Computed values

[PET-OMat] NiH [Fm-3m]: temperature derivative of pressure at constant volume and 300 K from a machine-learned interatomic potential = 10.18 MPa/K